Calculated properties

Formula	Symmetry	System	Theory	Result
WMo3S8	P-6m2	Mo vacancy, site 2h at 1/3 2/3 0.25	r²SCAN+rVV10 with HSE06 band edges	acceptor level (-/0) above Ev 0.45 eV; acceptor level (-/0) below Ec 0.95 eV; double acceptor level (2-/-) above Ev 0.55 eV; double acceptor level (2-/-) below Ec 0.86 eV
alpha-GeTe	-	As-for-Te substitution	DD-RSH-CAM	acceptor level (-/0) above Ev 0.00 eV; acceptor level (-/0) below Ec 0.56 eV
Ca3SiO	Imma, orthorhombic	B-for-Si substitution	HSE06 hybrid DFT	acceptor level (-/0) above Ev 0.11 eV; acceptor level (-/0) below Ec 0.48 eV
wurtzite AlN	P63mc	Ga on Al's site next to Zr on Al's site	r2SCAN meta-GGA	donor level (0/+) above Ev 4.09 eV; acceptor level (-/0) above Ev 4.63 eV